Calculated properties

Crystal & Space group & System & Theory & Result \\
\hline
tetragonal BeTe & P4$_2$/mnm & - & r²SCAN & VB1–VB2 splitting 0.00 eV \\
tetragonal Hf$_3$VIr$_{12}$ & P4/mmm & - & r²SCAN & ρλ along the worst axis 13.4 ×10⁻¹⁶ Ω m² \\
tetragonal CaZr$_2$Pd$_2$ & I4/mmm & - & PET-OMAD-S (machine-learned potential) & bulk modulus B 92 GPa \\
monoclinic Cu$_2$O(SeO$_3$) & P2$_1$/c & temperature: 600 K & r²SCAN & 50% quantile of the κ$_L$-weighted phonon frequency distribution for a 100 nm grain size 48 cm^-1; 90% quantile of the κ$_L$-weighted phonon frequency distribution for a 100 nm grain size 217 cm^-1 \\